First-principles data

- NaBaAs in P4/nmm: r2SCAN meta-GGA cell volume V (6 atoms) 181.8 Å³
- BaGdAuSe3 in Cmcm: PBE+U cell volume V 663.6 Å³, number of atoms in the cell 24
- orthorhombic LaGa2Al2 in Fmmm: BEEF-vdW cell volume V 413.7 Å³, number of atoms in the cell 20, volume per atom 20.68 Å³
- IrPt2PdSi4 in Pm: PET-OMat-S (machine-learned potential) cell volume V 120.3 Å³, number of atoms in the cell 8
- monoclinic Sc4As2PSe in P2/m: PET-MAD-S 1.6 (machine-learned potential) cell volume V (8 atoms) 160.5 Å³
- tetragonal Ca4CoN4 in I4/m: r2SCAN meta-GGA cell volume V (18 atoms) 265.7 Å³
- rhombohedral Pb3Hg2S4Te in R3m: DFT (PBEsol) cell volume V (hexagonal axes) 741.9 Å³, number of formula units Z 3
- orthorhombic MgTe2O5 in Pbcn: r2SCAN meta-GGA cell volume V (32 atoms) 466.9 Å³, volume per atom 14.59 Å³
- hexagonal CaCdOTe in P63mc: DFT (PBEsol) cell volume V 184.5 Å³, number of atoms in the cell 8, volume per atom 23.06 Å³
- InMnF3 in Ama2: HSE06 hybrid DFT (remark: not the ground state) cell volume V (Z = 4) 408.9 Å³
- monoclinic MgGa2Se2S2 in C2: HSE06 hybrid DFT cell volume V (Z = 2) 332.6 Å³, volume per atom 23.76 Å³
- orthorhombic PtRhTe2 in Amm2: r2SCAN meta-GGA cell volume V 183.2 Å³, number of atoms in the cell 8, volume per atom 22.90 Å³